At the r2SCAN+rVV10 level, GaBaSiH (No. 156) shows a magnetic moment of 0.00 μB per formula unit.
According to r²SCAN, Ce2NdNi9 (R-3m) (remark: 4f moments left out) has a magnetic moment of 0.00 μB per formula unit.
At the r2SCAN+D4 level, Sb4Te3Se3 (No. 160) shows a magnetic moment of 0.00 μB per formula unit.
According to PBEsol, Mn3Fe2 (No. 139) (remark: not the ground state) has a magnetic moment of 7.12 μB per formula unit.